First-principles data

MoAg in P-6m2 by DFT (PBE) => unit cell volume 33.38 Å³, number of atoms in the cell 2, volume per atom 16.69 Å³
La6In3PSe2 in C2/m by MACE-MPA-0 (machine-learned potential) => unit cell volume (Z = 2) 754.0 Å³
Ag5Sr in P6/mmm by DFT-LDA => unit cell volume (Z = 1) 120.0 Å³
Mo4S3Se3Te2 in P3m1 by rev-vdW-DF2 => volume of the conventional unit cell 247.0 Å³, number of atoms in the cell 12
RhIn2 in I4/mcm by DFT (PBEsol) => cell volume 234.5 Å³, number of formula units Z 4, volume per atom 19.54 Å³
Na2NbO6Sb in R-3 by DFT (r2SCAN) => volume of the conventional unit cell (hexagonal axes) 349.8 Å³, number of formula units Z 3
H3Tb in Pmma by DFT (r2SCAN) => cell volume V (Z = 4) 140.5 Å³
AsLi3 in P6/mmm by DFT-LDA => conventional cell volume 82.75 Å³, number of atoms in the cell 4
MoTa3W2 in P2/m by PET-OMat-S (machine-learned potential) => volume of the unit cell (Z = 1) 102.2 Å³
Hf2S2SeTe in Imm2 by DFT (r2SCAN) => volume of the conventional unit cell (24 atoms) 628.8 Å³
TaPtAl2 in I4/mmm by PET-OMAD-S (machine-learned potential) => unit cell volume 125.8 Å³, number of atoms in the cell 8
F4IRbSn2 in C2/m by hybrid DFT (HSE06) => conventional cell volume (Z = 2) 400.0 Å³
C5F2BrI2N in P21/c by rVV10 => cell volume (44 atoms) 857.1 Å³
BiInS3 in R3m by HSE06+D3 => unit cell volume (hexagonal axes, 15 atoms) 365.3 Å³
NiPd5Hg4 in P4/mmm by DFT (r2SCAN) => conventional cell volume (Z = 1) 165.8 Å³
CuCrSnSe4 in Imma by GAM => unit cell volume (28 atoms) 681.2 Å³, volume per atom 24.33 Å³
PrFe4P12 in Im-3 by PBEsol, at 300 K with vibrations, on the crystal relaxed again in that => cell volume V (34 atoms) 467.5 Å³
ZnAlGaSe4 in Imma by DFT-LDA => unit-cell volume 578.4 Å³, number of atoms in the cell 28, volume per atom 20.66 Å³
C4Nb3Ta in Cmmm by PET-MAD-S 1.6 (machine-learned potential) => volume of the unit cell 180.7 Å³, number of formula units Z 2, volume per atom 11.29 Å³
InPd6Pt2 in Immm by DFT (PBEsol) => cell volume (18 atoms) 271.3 Å³
GeLi2S4Zn in Pmn21 by DFT (PBEsol) => unit cell volume (Z = 2) 312.7 Å³
CoS2Sb in R-3m by DFT (r2SCAN) => unit-cell volume (hexagonal axes, 12 atoms) 227.3 Å³
Fe2CoPd in P4mm by MACE-MPA-0 (machine-learned potential) => unit cell volume (Z = 3) 154.7 Å³, volume per atom 12.89 Å³
Hf5Mn4Ru in P4/mmm by DFT (PBEsol) => conventional cell volume 154.4 Å³, number of atoms in the cell 10
Bi3SbTe6 in Cm by PBE+D3(BJ) => unit cell volume (20 atoms) 658.3 Å³
HgSb4Te7 in P-3m1 by optB86b-vdW => unit-cell volume 380.3 Å³, number of atoms in the cell 12
AlAu2Ga3 in P4/mmm by DFT (r2SCAN) => volume of the conventional unit cell 446.6 Å³, number of formula units Z 4
Bi2CaCd in I4/mmm by DFT (r2SCAN) => volume of the unit cell 471.8 Å³, number of formula units Z 4
CoCu4In6Ir in C2/m by PET-OMat-S (machine-learned potential) => cell volume V 403.8 Å³, number of formula units Z 2, volume per atom 16.82 Å³
AsIn2Sb in P4/nmm by DFT (PBEsol) => cell volume V 204.0 Å³, number of formula units Z 2
hauerite (MnS2) in Pa-3 by DFT-LDA => unit cell volume (12 atoms) 156.8 Å³, volume per atom 13.07 Å³
Au4Rb4SSe2Te in Imm2 by hybrid DFT (HSE06) => volume of the unit cell 846.8 Å³, number of atoms in the cell 24